Simulation summary

| crystal | space group | functional | formation energy from the elements [eV per atom] |
|---|---|---|---|
| CoPTa4 | P4/mcc | DFT (r2SCAN) | -0.48 |